tetragonal CrMo2Si2 (P4/mbm) by r2SCAN meta-GGA → cell volume (10 atoms) 140.0 Å³
B20 RuSi by MACE-MPA-0 (machine-learned potential) → unit cell volume (Z = 4) 105.3 Å³, volume per atom 13.16 Å³
orthorhombic B4Mg (Pnma) by HSEsol → volume of the conventional unit cell 175.0 Å³, number of atoms in the cell 20, volume per atom 8.750 Å³
hexagonal GaMo3Se3 (P63/m) by r2SCAN meta-GGA → conventional cell volume (Z = 2) 299.5 Å³, volume per atom 21.39 Å³